Q: What does r2SCAN+U give for triclinic CrMnCuO$_{6}$ (P$\bar{1}$)?
A: The E$_{form}$ is -1.44 eV per atom.

Q: What does DFT (PBE) give for tetragonal SnPb$_{4}$Te$_{5}$ (I4/mmm)?
A: The E$_{form}$ is -0.39 eV per atom.

Q: What does r2SCAN meta-GGA give for tetragonal TmLiO$_{2}$ (I4$_{1}$/amd)?
A: The E$_{form}$ is -3.27 eV per atom.

Task: estimate the r2SCAN+rVV10 result for TlTh2Te6 (Immm).
Answer: E$_{form}$ -1.09 eV per atom

Task: estimate the r2SCAN meta-GGA result for CaMg2N2 (P-3m1).
Answer: E$_{form}$ -0.98 eV per atom

Q: What does HSE06 hybrid DFT give for rhombohedral Ba$_{2}$NF (R$\bar{3}$m)?
A: The E$_{form}$ is -1.78 eV per atom.

Task: estimate the DFT (PBE) result for monoclinic SnIr (P2$_{1}$/m).
Answer: E$_{form}$ -0.17 eV per atom

Q: What does r2SCAN+rVV10 give for tetragonal LaCsTe$_{4}$ (P4/nbm)?
A: The E$_{form}$ is -1.22 eV per atom.